| Formula | Symmetry | Case | Method | Remark | Result |
|---|---|---|---|---|---|
| 4H-AgI | - | 2D form, 1 ML | HSE06+D3 | - | average nearest-neighbour interatomic distance 2.875 Å; separation of the outermost nuclei along the surface normal 4.075 Å; unit-cell edge length a 4.547 Å |
| rhombohedral Nb$_{3}$C$_{2}$ | #160 | keeping the Zr$_{3}$C$_{2}$ lattice | PBEsol | - | average nearest-neighbour interatomic distance 2.225 Å; mean radius of the first coordination shell around the niobium site 2.287 Å |
| rhombohedral Na$_{2}$SrGeBr$_{6}$ | #146 | keeping the Na$_{2}$SrSnBr$_{6}$ lattice | HSE06 | - | average nearest-neighbour interatomic distance 2.910 Å; average Ge-site bond length (6 nearest neighbors) 2.869 Å |
| Lu2CoCuO6 | R-3 | on the lattice of La2CoCuO6 | r2SCAN | - | average nearest-neighbour interatomic distance 2.010 Å; average Lu-site bond length (9 nearest neighbors) 2.560 Å |
| rhombohedral Hg$_{3}$CdS$_{2}$Se$_{2}$ | #166 | keeping the Pb$_{3}$CdS$_{2}$Se$_{2}$ lattice | r2SCAN | - | average nearest-neighbour interatomic distance 2.958 Å; average Hg-site bond length (6 nearest neighbors) 3.000 Å |
| (100)-oriented tetragonal Li$_{2}$InSbSe$_{4}$ surface | #119 | t$_{film}$ = 5.6 Å | r2SCAN | - | average nearest-neighbour interatomic distance 2.629 Å; slab thickness between the outermost nuclei 3.684 Å; shortest interatomic distance 2.562 Å |
| tetragonal V$_{3}$Cr | #123 | keeping the Ta$_{3}$Cr lattice | r2SCAN | doubtful | average nearest-neighbour interatomic distance 2.765 Å; mean radius of the first coordination shell around the vanadium site 2.941 Å |
| RhPtNi2 | I-4m2 | (100) surface, 3.6 Å film | r2SCAN | - | average nearest-neighbour interatomic distance 2.443 Å; slab thickness between the outermost nuclei 1.964 Å; shortest interatomic distance 2.406 Å |
| (001)-oriented orthorhombic ZrPdIn$_{2}$ surface | #63 | t$_{film}$ = 13.9 Å | r2SCAN | - | average nearest-neighbour interatomic distance 2.756 Å; slab thickness between the outermost nuclei 13.27 Å; shortest interatomic distance 2.670 Å |
| tetragonal AgBPbO$_{4}$ | #82 | keeping the AgBGeO$_{4}$ lattice | r2SCAN | - | average nearest-neighbour interatomic distance 1.628 Å; average Pb-site bond length (4 nearest neighbors) 2.023 Å |
| tetragonal TaO$_{2}$ | #88 | sheared by +3% between the [110] and [001] axes | HSE06 | - | average nearest-neighbour interatomic distance 1.974 Å; minimum distance from Ta to its nearest neighbors 1.946 Å; longest Ta–neighbour distance in the first coordination sphere 2.157 Å |
| monoclinic TiVRh | #13 | (001) in-plane biaxial strain of +3%, no out-of-plane cell relaxation | r2SCAN | - | average nearest-neighbour interatomic distance 2.570 Å; minimum distance from V to its nearest neighbors 2.529 Å; longest V–neighbour distance in the first coordination sphere 3.413 Å |
| ZrPd3 | I4/mmm | (100) surface, 4.0 Å film | r2SCAN | - | average nearest-neighbour interatomic distance 2.688 Å; slab thickness between the outermost nuclei 2.026 Å; shortest interatomic distance 2.661 Å |
| (010)-oriented monoclinic ZnBi$_{2}$O$_{4}$ surface | #12 | t$_{film}$ = 3.4 Å | HSE06 | - | average nearest-neighbour interatomic distance 1.992 Å; slab thickness between the outermost nuclei 2.309 Å; shortest interatomic distance 1.941 Å |
| trigonal Cr$_{2}$AsTe$_{6}$ | #162 | keeping the Cr$_{2}$SbTe$_{6}$ lattice | PBEsol | - | average nearest-neighbour interatomic distance 2.704 Å; average As-site bond length (6 nearest neighbors) 2.876 Å |
| rhombohedral GaBP$_{2}$ | #160 | (10$\bar{1}$0) in-plane biaxial strain of +1.5%, no out-of-plane cell relaxation | r2SCAN | - | average nearest-neighbour interatomic distance 2.089 Å; minimum distance from Ga to its nearest neighbors 2.266 Å; longest Ga–neighbour distance in the first coordination sphere 2.375 Å |